Simulation summary

According to r2SCAN with spin–orbit coupling, KLiSeO3·2H2O (P1, no. 1) has an electronic band gap at the r2SCAN+SOC level of 5.10 eV.